Computed values

compound & symmetry & system & functional & remark & result \\
\hline
Ca$_{3}$InN$_{3}$ (calcium indium nitride) & Cmcm, no. 63 & - & r2SCAN & - & vibrational entropy (50 K) 9.8 J/(mol K); vibrational entropy (100 K) 41.3 J/(mol K); vibrational entropy (200 K) 109.2 J/(mol K); vibrational entropy (298 K) 163.8 J/(mol K); vibrational entropy (600 K) 275.1 J/(mol K); vibrational entropy (1000 K) 361.2 J/(mol K) \\
alpha-TiAu & - & (100) slab, 5.0 Å film & PBEsol+DMFT & - & electronic heat capacity coefficient γ 12.160 mJ/(mol K²) \\
amorphous Sn7Te62S31 & - & - & r²SCAN+rVV10 & a learned potential made the glass & vibrational entropy at 300 K 5.44 k_B per atom; zero-point energy 23.8 meV/atom \\
Sc-Ga compound Sc$_{2}$Ga$_{3}$ & Fdd2, no. 43 & - & r2SCAN & - & energy above hull 19 meV/atom; cohesive energy 3.96 eV/atom; states at Fermi level 0.65 per eV per atom; unenhanced Sommerfeld coefficient 7.60 mJ/(mol K²); density 5.43 g/cm³ \\